Simulation summary

Crystal, Symmetry, Theory, Result
Y4SnSbTe2, P2/m, r2SCAN+rVV10, Im ε_inter at ħω = 0.5 eV 1.8; Im ε_inter at ħω = 0.75 eV 1.4; Im ε_inter at ħω = 1 eV 3.6; Im ε_inter at ħω = 1.25 eV 6.8; Im ε_inter at ħω = 1.5 eV 8.8; Im ε_inter at ħω = 2 eV 9.6
Ga4Rh5Y2, #69, r²SCAN, Im ε_inter at ħω = 3 eV 8.3; Im ε_inter at ħω = 5 eV 6.5
ordered NiGa0.5Al0.5, #225, r²SCAN, Im ε_inter at ħω = 3 eV 12; Im ε_inter at ħω = 5 eV 6.9
ZnGa2Al, P4/mmm, r²SCAN, Im ε_inter at ħω = 3 eV 5.6; Im ε_inter at ħω = 5 eV 1.0
V2WRu, P4/mmm, r²SCAN, Im ε_inter at ħω = 0.5 eV 62; Im ε_inter at ħω = 0.75 eV 126; Im ε_inter at ħω = 1 eV 60; Im ε_inter at ħω = 1.25 eV 45; Im ε_inter at ħω = 1.5 eV 37; Im ε_inter at ħω = 2 eV 38
CoNiSb4, #10, r²SCAN, Im ε_inter at ħω = 0.5 eV 18; Im ε_inter at ħω = 0.75 eV 17; Im ε_inter at ħω = 1 eV 21; Im ε_inter at ħω = 1.25 eV 23; Im ε_inter at ħω = 1.5 eV 24; Im ε_inter at ħω = 2 eV 33
CuInMg4, #15, r²SCAN, Im ε_inter at ħω = 0.5 eV 138; Im ε_inter at ħω = 0.75 eV 79; Im ε_inter at ħω = 1 eV 62; Im ε_inter at ħω = 1.25 eV 43; Im ε_inter at ħω = 1.5 eV 36; Im ε_inter at ħω = 2 eV 20
InMg2NbRh4, #123, r²SCAN, Im ε_inter at ħω = 3 eV 18; Im ε_inter at ħω = 5 eV 10
MgAg2Ga, P4/mmm, r²SCAN, Im ε_inter at ħω = 0.5 eV 72; Im ε_inter at ħω = 0.75 eV 59; Im ε_inter at ħω = 1 eV 36; Im ε_inter at ħω = 1.25 eV 21; Im ε_inter at ħω = 1.5 eV 17; Im ε_inter at ħω = 2 eV 16
Sr4AgIn3, P4/mmm, r²SCAN, Im ε_inter at ħω = 3 eV 5.6; Im ε_inter at ħω = 5 eV 3.9
Fe2Hf3Pd, #123, r²SCAN, Im ε_inter at ħω = 0.5 eV 34; Im ε_inter at ħω = 0.75 eV 23; Im ε_inter at ħω = 1 eV 24; Im ε_inter at ħω = 1.25 eV 23; Im ε_inter at ħω = 1.5 eV 23; Im ε_inter at ħω = 2 eV 16
BiSbSnZn, #160, r2SCAN+rVV10, Im ε_inter at ħω = 0.5 eV 20; Im ε_inter at ħω = 0.75 eV 14; Im ε_inter at ħω = 1 eV 13; Im ε_inter at ħω = 1.25 eV 13; Im ε_inter at ħω = 1.5 eV 11; Im ε_inter at ħω = 2 eV 10
Ca3Sn, P63/mmc, r²SCAN, Im ε_inter at ħω = 0.5 eV 14; Im ε_inter at ħω = 0.75 eV 11; Im ε_inter at ħω = 1 eV 8.8; Im ε_inter at ħω = 1.25 eV 12; Im ε_inter at ħω = 1.5 eV 18; Im ε_inter at ħω = 2 eV 19
HfZrInC, P-3m1, r²SCAN, Im ε_inter at ħω = 3 eV 12; Im ε_inter at ħω = 5 eV 9.0
AlAu2Cu6, #12, r²SCAN, Im ε_inter at ħω = 0.5 eV 79; Im ε_inter at ħω = 0.75 eV 39; Im ε_inter at ħω = 1 eV 28; Im ε_inter at ħω = 1.25 eV 23; Im ε_inter at ħω = 1.5 eV 16; Im ε_inter at ħω = 2 eV 8.8
BaPd5, #191, r²SCAN, Im ε_inter at ħω = 0.5 eV 35; Im ε_inter at ħω = 0.75 eV 32; Im ε_inter at ħω = 1 eV 28; Im ε_inter at ħω = 1.25 eV 31; Im ε_inter at ħω = 1.5 eV 30; Im ε_inter at ħω = 2 eV 16
Hf2IrPd, C2/m, r²SCAN, Im ε_inter at ħω = 3 eV 13; Im ε_inter at ħω = 5 eV 13
Fe2Hf3Rh, #123, r²SCAN, Im ε_inter at ħω = 0.5 eV 54; Im ε_inter at ħω = 0.75 eV 33; Im ε_inter at ħω = 1 eV 21; Im ε_inter at ħω = 1.25 eV 21; Im ε_inter at ħω = 1.5 eV 19; Im ε_inter at ħω = 2 eV 18
La4N2Sb2Se, #12, r2SCAN+rVV10, Im ε_inter at ħω = 3 eV 8.9; Im ε_inter at ħω = 5 eV 7.7
Pt4Sb3SnSr2, #115, r²SCAN, Im ε_inter at ħω = 0.5 eV 57; Im ε_inter at ħω = 0.75 eV 33; Im ε_inter at ħω = 1 eV 23; Im ε_inter at ħω = 1.25 eV 17; Im ε_inter at ħω = 1.5 eV 16; Im ε_inter at ħω = 2 eV 13
Au3Ga2Bi, Pmmn, r²SCAN, Im ε_inter at ħω = 0.5 eV 62; Im ε_inter at ħω = 0.75 eV 70; Im ε_inter at ħω = 1 eV 59; Im ε_inter at ħω = 1.25 eV 52; Im ε_inter at ħω = 1.5 eV 40; Im ε_inter at ħω = 2 eV 27
MgPt9Ta2, #123, r²SCAN, Im ε_inter at ħω = 3 eV 28; Im ε_inter at ħω = 5 eV 7.9
Co3ErSi2, #74, r²SCAN, Im ε_inter at ħω = 3 eV 11; Im ε_inter at ħω = 5 eV 9.2
Ge6Ho4Rh7, #229, r²SCAN, Im ε_inter at ħω = 3 eV 17; Im ε_inter at ħω = 5 eV 9.1
Au5GaPd2, #55, r²SCAN, Im ε_inter at ħω = 0.5 eV 132; Im ε_inter at ħω = 0.75 eV 67; Im ε_inter at ħω = 1 eV 41; Im ε_inter at ħω = 1.25 eV 26; Im ε_inter at ħω = 1.5 eV 17; Im ε_inter at ħω = 2 eV 13
BaGa4Pt2, #71, r²SCAN, Im ε_inter at ħω = 3 eV 9.9; Im ε_inter at ħω = 5 eV 7.5
IrPdSb, #11, r²SCAN, Im ε_inter at ħω = 3 eV 14; Im ε_inter at ħω = 5 eV 7.6
HfInV4, #216, r²SCAN, Im ε_inter at ħω = 0.5 eV 70; Im ε_inter at ħω = 0.75 eV 56; Im ε_inter at ħω = 1 eV 46; Im ε_inter at ħω = 1.25 eV 34; Im ε_inter at ħω = 1.5 eV 32; Im ε_inter at ħω = 2 eV 25
Au4CaInSc2, #166, r²SCAN, Im ε_inter at ħω = 3 eV 11; Im ε_inter at ħω = 5 eV 6.0
GaS4Y6, #63, r²SCAN, Im ε_inter at ħω = 3 eV 5.2; Im ε_inter at ħω = 5 eV 4.2
As3HfLa2Rh4, #115, r²SCAN, Im ε_inter at ħω = 0.5 eV 37; Im ε_inter at ħω = 0.75 eV 25; Im ε_inter at ħω = 1 eV 23; Im ε_inter at ħω = 1.25 eV 19; Im ε_inter at ħω = 1.5 eV 18; Im ε_inter at ħω = 2 eV 17
Ba2CaGe3Pd4, #115, r²SCAN, Im ε_inter at ħω = 0.5 eV 63; Im ε_inter at ħω = 0.75 eV 51; Im ε_inter at ħω = 1 eV 24; Im ε_inter at ħω = 1.25 eV 17; Im ε_inter at ħω = 1.5 eV 16; Im ε_inter at ħω = 2 eV 8.2